Calculated properties

| crystal | theory | conduction band discontinuity ΔE_c (positive if higher in the second layer) [eV] | valence band discontinuity ΔE_v (positive if higher in the first layer) [eV] | computed band gap E_g of the first layer [eV] | computed band gap E_g of the second layer [eV] |
|---|---|---|---|---|---|
| interface of AlxGa1−xP (x = 0.8125) with Al0.5Ga0.5As0.125P0.875 on a (110) Al0.5Ga0.5P substrate | HSE06 with spin–orbit coupling | 0.176 | -0.307 | 2.226 | 2.095 |